Simulation summary

compound	space group	system	theory	result
Sc2Fe3Ir	P63/mmc	double counting: fixed, bands: r2scan, kelvin: 600	r²SCAN+DMFT at 600 K with a fixed double counting	relative DMFT spectral weight of the magnetic ions at the poorer gap edge (taken as 0 for no gap or a gap set by a wide band) 0.00 %
Hf5Mo2Co8Al5	I4/mmm	double counting: fixed, bands: pbesol, kelvin: 600	PBEsol+DMFT at 600 K with a fixed double counting	relative DMFT spectral weight of the magnetic ions at the poorer gap edge (taken as 0 for no gap or a gap set by a wide band) 0.00 %
BaFe2As2	I4/mmm	double counting: fixed, bands: r2scan, kelvin: 600	r²SCAN+DMFT at 600 K with a fixed double counting	relative DMFT spectral weight of the magnetic ions at the poorer gap edge (taken as 0 for no gap or a gap set by a wide band) 0.00 %
Ni2Fe10O15(SeO3)2	R32	double counting: following, kelvin: 600	PBEsol+DMFT at 600 K	relative DMFT spectral weight of the magnetic ions at the poorer gap edge (taken as 0 for no gap or a gap set by a wide band) 41 %
Mg2CrTiN4	C2/m	double counting: fixed, bands: pbesol, kelvin: 600	PBEsol+DMFT at 600 K with a fixed double counting	relative DMFT spectral weight of the magnetic ions at the poorer gap edge (taken as 0 for no gap or a gap set by a wide band) 0.00 %
MgTi5Cr6Ge6	Amm2	double counting: fixed, bands: pbesol, kelvin: 600	PBEsol+DMFT at 600 K with a fixed double counting	relative DMFT spectral weight of the magnetic ions at the poorer gap edge (taken as 0 for no gap or a gap set by a wide band) 0.00 %
MnB	Cmcm	j: 0.6, double counting: fixed, bands: r2scan, kelvin: 600	r²SCAN+DMFT at 600 K with J = 0.6 eV and a fixed double counting	relative DMFT spectral weight of the magnetic ions at the poorer gap edge (taken as 0 for no gap or a gap set by a wide band) 0.00 %
CaMn2F6	Immm	double counting: following, bands: r2scan, kelvin: 600	r²SCAN+DMFT at 600 K	relative DMFT spectral weight of the magnetic ions at the poorer gap edge (taken as 0 for no gap or a gap set by a wide band) 0.00 %
Zr2Mn3Ge	P63/mmc	double counting: following, kelvin: 600	r²SCAN+DMFT at 600 K	relative DMFT spectral weight of the magnetic ions at the poorer gap edge (taken as 0 for no gap or a gap set by a wide band) 0.00 %
Fe5Ga2Si	C2/m	double counting: fixed, bands: pbesol, kelvin: 600	PBEsol+DMFT at 600 K with a fixed double counting	relative DMFT spectral weight of the magnetic ions at the poorer gap edge (taken as 0 for no gap or a gap set by a wide band) 0.00 %; DMFT lasting moment m averaged over the Fe sites 1.56 μB
Mg2Sc3CrS8	R-3m	-	r²SCAN+DMFT at 600 K	relative DMFT spectral weight of the magnetic ions at the poorer gap edge (taken as 0 for no gap or a gap set by a wide band) 43 %
Sr2GaCrPO3	P4/nmm	double counting: following, bands: r2scan, kelvin: 600	r²SCAN+DMFT at 600 K	relative DMFT spectral weight of the magnetic ions at the poorer gap edge (taken as 0 for no gap or a gap set by a wide band) 0.00 %
Fe13Ge3	Pm-3m	-	r²SCAN+DMFT at 600 K with a fixed double counting	relative DMFT spectral weight of the magnetic ions at the poorer gap edge (taken as 0 for no gap or a gap set by a wide band) 0.00 %; DMFT lasting moment m averaged over the Fe sites 1.50 μB
TiFeGe	P-62m	j: 0.6, double counting: fixed, bands: r2scan, kelvin: 600	r²SCAN+DMFT at 600 K with J = 0.6 eV and a fixed double counting	relative DMFT spectral weight of the magnetic ions at the poorer gap edge (taken as 0 for no gap or a gap set by a wide band) 0.00 %
Lu2FeCoC2	P-4m2	double counting: fixed, bands: r2scan, kelvin: 600	r²SCAN+DMFT at 600 K with a fixed double counting	relative DMFT spectral weight of the magnetic ions at the poorer gap edge (taken as 0 for no gap or a gap set by a wide band) 0.00 %
KSrNbMoO6	Fddd	double counting: following, bands: r2scan, kelvin: 600	r²SCAN+DMFT at 600 K	relative DMFT spectral weight of the magnetic ions at the poorer gap edge (taken as 0 for no gap or a gap set by a wide band) 0.00 %